Calculated properties

Formula & Space group & Method & Result \\
\hline
Cs$_2$SrPbCl$_6$ & Fm$\bar{3}$m & DFT-HSE06 & conventional cell volume 1486 Å³; number of atoms in the cell 40 \\
FeB-type YNi & Pnma & DFT-r2SCAN & unit cell volume 160.6 Å³; number of formula units Z 4; volume per atom 20.08 Å³ \\